Simulation summary

Q: What does r²SCAN give for Sr2GeO4 in P21/c, #14 (at a temperature of 300 K)?
A: The 100 × F_cubic/F_harmonic at classical thermal displacements is 17, the percent 4-phonon contribution to τ⁻¹ of heat-carrying phonons is 10 and the off-diagonal contribution to lattice thermal conductivity in percent is 24.